First-principles data

According to DFT-r2SCAN, NbTa4Ti2 (P-1, no. 2) has a C45 of 3.9 GPa, a C46 of -2.8 GPa and a C56 of -2.4 GPa. According to DFT-r2SCAN, CdNaSbS3 (C2/c, no. 15) has an effective mass of electrons of 0.50 m₀. According to PET-MAD-S 1.6 (machine-learned potential), CdBaNH (P63mc, no. 186) has a Voigt–Reuss–Hill shear modulus of 29.43 GPa, a polycrystalline Young's modulus (Hill) of 74.30 GPa, a stiffness matrix element C11 of 102.2 GPa, a stiffness matrix element C12 of 37.68 GPa, a stiffness matrix element C13 of 34.82 GPa and a stiffness matrix element C33 of 63.31 GPa. At the SCAN level, YLuCr2O8 (I-4m2) (no spin) shows an electronic DOS in a window of about ±0.4 eV centered on the Fermi energy of 0.792 states/eV per atom. At the DFT-r2SCAN level, In2Ba3As3P (C2, no. 5) shows an effective mass of electrons of 0.21 m₀. At the DFT-HSE06 level, the point defect Cr_Ca in Ca2Ba3Si2N6 (C2/c, no. 15) shows a charge-state transition level (+2/+1) referenced to the VBM of 0.81 eV, a charge-state transition level (+2/+1) under the CBM of 1.82 eV, a charge-state transition level (+1/0) referenced to the VBM of 1.25 eV, a charge-state transition level (+1/0) under the CBM of 1.39 eV, a charge-state transition level (0/−1) referenced to the VBM of 2.46 eV and a charge-state transition level (0/−1) under the CBM of 0.17 eV. According to DFT-r2SCAN, BaPdWO6 (P312) (at 300 K) has a κ_ph ∥ a of 4.4 W m-1 K-1, a b-direction phonon thermal conductivity k_ph of 4.4 W m-1 K-1 and a LTC along the c-axis of 2.6 W m-1 K-1. According to r2SCAN+U, perovskite CoHoO3 has an effective mass of holes in the a direction of 5.0 m₀, a hole effective mass along the b axis of 5.6 m₀ and a hole effective mass along [001] of 9.1 m₀.